DFT results

[r²SCAN+rVV10] TmTe3 (space group Cmcm): shear modulus of elasticity = 24.7 GPa, Young's modulus = 63.1 GPa, Poisson's ratio σ = 0.28, calculated density = 7.83 g/cm^3, bulk modulus = 42.1 GPa, universal anisotropy = 2.2
[r²SCAN+rVV10] tetragonal NbAs(001)/cubic ErAuSn(100) interface: minimum atom–atom distance between film and substrate = 2.84 angstrom
[r²SCAN+rVV10 with HSE06 band edges] P-6m2 WC(10-10) on Fm-3m Cs2ZrCl6(100) (remark: this method failed a lab check: a barrier's change between two metals on one substrate): φ_Bn = 3.35 eV, φ_Bp = 1.57 eV
[DD-RSH-CAM] Zn2SnSiAs4 (space group I-4, tetragonal), Sb-for-Sn substitution: (0/+) CTL above the VBM = 1.27 eV, (0/+) CTL below the CBM = 0.22 eV
[r²SCAN+U] Ti2TaO6 (space group C2/m): separation of the two highest valence bands in the VBM spin channel = 2.41 eV
[r²SCAN+rVV10] Ba8Sb4H2O (space group I4/mmm, tetragonal): bulk modulus B_0 = 37 GPa
[r²SCAN+rVV10 and r²SCAN] FeSn2(CN)6 (space group P-3, trigonal): conduction-band Fröhlich electron–phonon coupling constant = 4.23, binding energy of the electron polaron = 149 meV, Fröhlich coupling constant α for holes = 4.59, stabilisation energy of the hole polaron = 162 meV, effective mass of the hole polaron = 8.6 m₀, average ħω_LO = 33 meV
[r²SCAN+rVV10] Cmcm KCuO2(010) on Fm-3m CaSe(100): work of interfacial separation = 0.231 J/m², minimum atom–atom distance between film and substrate = 3.16 angstrom, potential step due to the interface dipole = -0.847 eV
[GGA-PBEsol] Ba2Al2O5 (space group P4/mmm, tetragonal), at 5 GPa (remark: doubtful): hole effective mass m_h* harmonically averaged over directions = 0.945 m₀
[r²SCAN+rVV10] K3PmSb2Te6 (space group C2/m, monoclinic): shortest Sb–Te bond length = 3.09 angstrom, shortest Pm–Te bond length = 3.16 angstrom, shortest K–Te bond length = 3.46 angstrom
[r²SCAN with HSE06 band edges] Ca2BiO2(AsO4) (space group Cmc21, orthorhombic), Mo-for-As substitution, in the growth that favours it most: defect formation energy with E_F halfway between the VBM and CBM = 0.42 eV
[r²SCAN+rVV10 shifted to the HSE06 gap] C26H26BrN3O3 (space group P1, triclinic): long-wavelength index of refraction = 1.76, ε_inf = 3.09, real refractive index (589 nm) = 1.82, long-wavelength birefringence = 0.330, birefringence (λ = 589 nm) = 0.411, reciprocal dispersive power = 14
[LDA] KNaCd2Sb2 (space group P-3m1, trigonal), (11-20) facet, 4.8 Å film: surface IP = 3.99 eV
[r²SCAN+U] K2CePuO4 (space group P2/m, monoclinic): number of electrons in occupied 3p states per K atom = 5.9, DOS-weighted average of E − E_VBM over occupied K 3p states = -15.35 eV, number of electrons in occupied 5d states per Ce atom = 1.2, DOS-weighted average of E − E_VBM over occupied Ce 5d states = -4.54 eV, number of electrons in occupied 4f states per Ce atom = 1.2, DOS-weighted average of E − E_VBM over occupied Ce 4f states = -0.50 eV
[r²SCAN] W2N (space group P63/mmc, hexagonal): ρ_a(300 K) = 23 uOhm cm, c-axis resistivity at 300 K = 20 uOhm cm [measured: W2N (β, Fm-3m): resistivity = 71 μΩ cm (298 K)]
[r²SCAN] Sr2Ca2IrO6 (space group C2): C44 = 43.4 GPa, C55 = 57.8 GPa, C66 = 56.7 GPa, C15 = 31.4 GPa, C25 = -15.5 GPa, C35 = 20.9 GPa
[r²SCAN] GaAl14Si (space group Amm2): resistivity–mean free path product along the worst axis = 7.45 ×10⁻¹⁶ Ω m²
[r²SCAN+U] NiBO3 (space group R-3c): bare Drude plasma energy = 2.19 eV, solar energy absorption of an opaque layer = 65 %, luminous transmittance T_lum for a 10 nm thin film = 71 %, width of the hyperbolic region = 0.00 eV, absorptive part ε_2 of the interband dielectric function averaged from 800 to 2500 nm = 12
[r²SCAN] Zr2AsTe (space group P63/mmc, hexagonal): bulk modulus B_0 = 101 GPa
[HSE] kappa-Al2O3, Li interstitial: (0/+) CTL above the VBM = 6.96 eV, (0/+) CTL below the CBM = 0.04 eV
[r²SCAN] Nb3B2 (space group P4/mbm): Tc with μ* = 0.10 = 0.00 K, Tc with μ* = 0.16 = 0.00 K
[r²SCAN] Er3Si5/Si(100) metal-semiconductor junction, with P segregated at the interface: interfacial energy σ = 0.753 J/m²
[r²SCAN with hybrid band edges] amorphous Be0.5Si0.5O1.09N0.27 in contact with ML MoS2 (remark: a learned potential made the glass; this method failed its lab check): CBM of Be0.5Si0.5O1.09N0.27 relative to MoS2 = 2.766 eV
[r²SCAN] β-Rb2CO3, (0 1 0) facet: surface IP = 3.92 eV